Calculated properties

At the r²SCAN+rVV10 and r²SCAN level, BaAsSe$_3$ (P2$_1$/c) shows an electron Fröhlich coupling constant of 2.77, an electron polaron binding energy of 47 meV, a dimensionless Fröhlich hole–phonon coupling constant of 2.19, a h⁺ polaron binding energy of 36 meV and an effective mass of the hole polaron of 2.3 m0.
At the r²SCAN+rVV10 and r²SCAN level, NH4Al(BH4)4 (Fddd) shows an electron Fröhlich coupling constant of 4.77, an electron polaron binding energy of 193 meV, a dimensionless Fröhlich hole–phonon coupling constant of 7.43 and an average ħω_LO of 37 meV.
According to DFT (r2SCAN), orthorhombic SrZrO$_3$ (Pnma) has an electron Fröhlich coupling constant of 2.54, an electron polaron binding energy of 194 meV, an electron polaron effective mass of 1.2 m0 and an average ħω_LO of 74 meV.
According to DFT (r2SCAN), AgPtPS$_2$ (Cmc2$_1$) has an electron Fröhlich coupling constant of 0.164, an electron polaron binding energy of 4.2 meV, an electron polaron effective mass of 0.28 m0, a dimensionless Fröhlich hole–phonon coupling constant of 0.233, a h⁺ polaron binding energy of 6.1 meV and an effective mass of the hole polaron of 0.54 m0.
At the DFT (r2SCAN) level, MgTiSiO$_5$ (Cc) shows an electron Fröhlich coupling constant of 5.69, a dimensionless Fröhlich hole–phonon coupling constant of 7.17 and an average ħω_LO of 77 meV.
At the r²SCAN+rVV10 and r²SCAN level, ordered Mg$_{0.25}$Hg$_{0.25}$Cd$_{0.5}$Se (I-42m) shows an electron Fröhlich coupling constant of 0.578, an electron polaron binding energy of 12 meV, an electron polaron effective mass of 0.12 m0, a dimensionless Fröhlich hole–phonon coupling constant of 1.46, a h⁺ polaron binding energy of 30 meV and an average ħω_LO of 20 meV.
According to r²SCAN+rVV10 and r²SCAN, BaCaMgP$_2$ (Cmc2$_1$) has an electron Fröhlich coupling constant of 1.01, an electron polaron binding energy of 33 meV, an electron polaron effective mass of 0.46 m0, a dimensionless Fröhlich hole–phonon coupling constant of 1.14, a h⁺ polaron binding energy of 38 meV and an effective mass of the hole polaron of 0.63 m0.
According to DFT (r2SCAN), LaAlWO6 (P312) has an electron Fröhlich coupling constant of 3.65, an electron polaron binding energy of 245 meV, an electron polaron effective mass of 3.1 m0 and an average ħω_LO of 64 meV.
According to DFT (r2SCAN), BaLa2O4 (Fd-3m) has an electron Fröhlich coupling constant of 2.43, an electron polaron binding energy of 144 meV, an electron polaron effective mass of 0.86 m0, a dimensionless Fröhlich hole–phonon coupling constant of 4.00, a h⁺ polaron binding energy of 242 meV and an effective mass of the hole polaron of 3.7 m0.
According to DFT (r2SCAN), Ag$_2$MgSiS$_4$ (I-42m) has an electron Fröhlich coupling constant of 0.553, an electron polaron binding energy of 24 meV, an electron polaron effective mass of 0.28 m0, a dimensionless Fröhlich hole–phonon coupling constant of 1.30, a h⁺ polaron binding energy of 57 meV and an effective mass of the hole polaron of 1.8 m0.
According to r²SCAN+rVV10 and r²SCAN, AgCuIn2Te4 (I-4) has an electron Fröhlich coupling constant of 0.095, an electron polaron binding energy of 1.9 meV, an electron polaron effective mass of 0.054 m0, a dimensionless Fröhlich hole–phonon coupling constant of 0.277 and a h⁺ polaron binding energy of 5.6 meV.
According to DFT (r2SCAN), HfZr2Ni4Bi4 (I-42m) has an electron Fröhlich coupling constant of 0.105, an electron polaron binding energy of 3.0 meV, an electron polaron effective mass of 0.32 m0, a dimensionless Fröhlich hole–phonon coupling constant of 0.162, a h⁺ polaron binding energy of 4.6 meV and an effective mass of the hole polaron of 0.69 m0.